DFT results

Compound	Space group	Functional	Magnetic moment per formula unit [μB]
rhombohedral NiPd	R-3m, No. 166	PBE	1.07
monoclinic Al2CrSe4	C2/m, No. 12	r2SCAN	0.00